formula, space group, system, theory, result, experiment
Fe2P-type Ni2P, -, -, "PBEsol+DMFT at 600 K with a fixed double counting, paramagnetic", "paramagnet's gap by DMFT 0.0 eV; mass enhancement by DMFT 1.3; electronic heat capacity coefficient γ by DMFT, per formula unit 5.4 mJ/(mol K²); largest instantaneous local moment along one axis by DMFT 1.00 μB; paramagnet's largest lasting local moment along one axis by DMFT 0.1 μB", "band gap = 0 eV (metallic, no gap)"
NiBa2PoO6, No. 225, "double counting: following, kelvin: 600", "PBEsol+DMFT at 600 K, paramagnetic", paramagnet's gap by DMFT 0.4 eV; paramagnet's largest lasting local moment along one axis by DMFT 1.8 μB; largest instantaneous local moment along one axis by DMFT 1.83 μB, -
V2AgS4, No. 12, "double counting: fixed, kelvin: 600", "PBEsol+DMFT at 600 K with a fixed double counting, paramagnetic", "paramagnet's gap by DMFT 0.0 eV; mass enhancement by DMFT 2.2; electronic heat capacity coefficient γ by DMFT, per formula unit 36.7 mJ/(mol K²); paramagnet's largest lasting local moment along one axis by DMFT 1.0 μB; largest instantaneous local moment along one axis by DMFT 2.00 μB", -
CoHfSi, No. 62, -, "PBEsol+DMFT at 600 K with a fixed double counting, paramagnetic", "paramagnet's gap by DMFT 0.0 eV; mass enhancement by DMFT 1.2; electronic heat capacity coefficient γ by DMFT, per formula unit 7.2 mJ/(mol K²); largest instantaneous local moment along one axis by DMFT 1.41 μB; paramagnet's largest lasting local moment along one axis by DMFT 0.2 μB", -
FeN, No. 216, "double counting: following, kelvin: 600", "PBEsol+DMFT at 600 K with no U on the anions, paramagnetic", "paramagnet's gap by DMFT 0.0 eV; mass enhancement by DMFT 1.7; electronic heat capacity coefficient γ by DMFT, per formula unit 6.3 mJ/(mol K²); paramagnet's largest lasting local moment along one axis by DMFT 0.6 μB; largest instantaneous local moment along one axis by DMFT 2.02 μB", -
AlNiMn2, No. 51, "double counting: fixed, kelvin: 600", "PBEsol+DMFT at 600 K with a fixed double counting, paramagnetic", paramagnet's gap by DMFT 0.0 eV; paramagnet's largest lasting local moment along one axis by DMFT 3.2 μB; largest instantaneous local moment along one axis by DMFT 3.47 μB, -
Al4Mn3Si2, No. 139, "double counting: fixed, kelvin: 600", "PBEsol+DMFT at 600 K with a fixed double counting, paramagnetic", "paramagnet's gap by DMFT 0.0 eV; mass enhancement by DMFT 2.7; electronic heat capacity coefficient γ by DMFT, per formula unit 34.7 mJ/(mol K²); paramagnet's largest lasting local moment along one axis by DMFT 1.4 μB; largest instantaneous local moment along one axis by DMFT 2.29 μB", -
V2CsHS2, No. 123, "double counting: following, kelvin: 600", "PBEsol+DMFT at 600 K, paramagnetic", paramagnet's gap by DMFT 0.0 eV; paramagnet's largest lasting local moment along one axis by DMFT 1.9 μB; largest instantaneous local moment along one axis by DMFT 2.43 μB, -